| compound | symmetry | method | result |
|---|---|---|---|
| CN₂Zn | R3̄m | PET-MAD-S 1.6 (machine-learned potential) | cell volume (hexagonal axes, 12 atoms) 126.6 Å³ |
| GaAl3SbAs3 | Pm | PBEsol | cell volume 194.8 Å³; number of atoms in the cell 8 |
| Si5Ge3 | P-43m | PET-OMat-S (machine-learned potential) | cell volume (8 atoms) 172.2 Å³ |
| HfTi3CN | Amm2 | PBEsol | cell volume (Z = 2) 158.6 Å³ |
| LaPd3S4 | Pm-3n | PBE | cell volume (16 atoms) 313.0 Å³ |
| BaF₅Tl | Pmn2₁ | r2SCAN+rVV10 | cell volume (14 atoms) 204.0 Å³ |
| BiCl₂NTi₂ | P2/m | optB86b-vdW | cell volume 240.6 Å³; number of formula units Z 2 |
| O₉Si₄Sn | C2 | r2SCAN | cell volume 312.4 Å³; number of atoms in the cell 28 |
| CaCu₆HgO₃₂W₈ | C2 | r2SCAN+U | cell volume 1097 Å³; number of formula units Z 2 |
| BaBiCuSe₃ | P2₁/m | r2SCAN+rVV10 | cell volume 332.6 Å³; number of formula units Z 2 |
| Th2Ni2Bi | P4/mbm | r2SCAN | cell volume 222.5 Å³; number of atoms in the cell 10; volume per atom 22.25 Å³ |
| Ba2SrPbPt2O6 | Cm | PBEsol | cell volume 389.2 Å³; number of formula units Z 2 |
| LaScSn | I4/mmm | PBEsol | cell volume (12 atoms) 340.8 Å³ |
| AlGaLiO₆Sb | Pna2₁ | r2SCAN+rVV10 | cell volume (Z = 4) 400.0 Å³; volume per atom 10.00 Å³ |
| NbP₂ | C2/m | r2SCAN | cell volume 192.6 Å³; number of atoms in the cell 12 |
| CrGe₂ | I4/mmm | SevenNet-0 (machine-learned potential) | cell volume 86.90 Å³; number of atoms in the cell 6; volume per atom 14.48 Å³ |